Ta3CN2 (Amm2) by PET-MAD-S 1.6 (machine-learned potential) => volume of the conventional unit cell 139.9 Å³, number of atoms in the cell 12
AgBSe<sub>2</sub> (I-42d) by r2SCANh => volume of the conventional unit cell (16 atoms) 304.6 Å³
Rb<sub>2</sub>Cd<sub>2</sub>PoO<sub>6</sub> (C2/m) by DFT-r2SCAN => volume of the conventional unit cell 383.9 Å³, number of atoms in the cell 22
La<sub>2</sub>Cr<sub>2</sub>B<sub>3</sub> (C2/m) by DFT-r2SCAN => volume of the conventional unit cell (84 atoms) 1487 Å³, volume per atom 17.70 Å³
PdAl (P213) by DFT-r2SCAN => volume of the conventional unit cell (8 atoms) 115.1 Å³, volume per atom 14.39 Å³
Cs2MgPbTe4 (I-42m) by DFT-r2SCAN => volume of the conventional unit cell (16 atoms) 652.9 Å³
PdPtH<sub>6</sub> (R-3) by PET-MAD-S 1.6 (machine-learned potential) => volume of the conventional unit cell (hexagonal axes) 200.9 Å³, number of atoms in the cell 24, volume per atom 8.372 Å³
fcc indium by SevenNet-l3i5 (machine-learned potential) => volume of the conventional unit cell 110.5 Å³, number of atoms in the cell 4, volume per atom 27.63 Å³
TaRhZn<sub>2</sub> (Cmm2) by PET-MAD-S 1.6 (machine-learned potential) (remark: doubtful: it relaxed to a cell whose proportions differ from the given one's by over 8%) => volume of the conventional unit cell 118.2 Å³, number of atoms in the cell 8
Sr<sub>7</sub>CuBi<sub>2</sub> (Cmc2<sub>1</sub>) by r2SCAN+rVV10 => volume of the conventional unit cell 1628 Å³, number of formula units Z 4
MoNiCuAl (Pmmm) by DFT-PBEsol => volume of the conventional unit cell (4 atoms) 51.36 Å³
In4As3Sb (Cm) by MACE-MPA-0 (machine-learned potential) => volume of the conventional unit cell 500.6 Å³, number of atoms in the cell 16, volume per atom 31.29 Å³